a-Hf-Al-Zr-O (cation ratio Hf:Al:Zr = 57:36:7) by r2SCAN with HSE06's shift (remark: a learned potential made the glass) -> calculated E_Tauc 5.468 eV, real part of the refractive index at 633 nm 1.971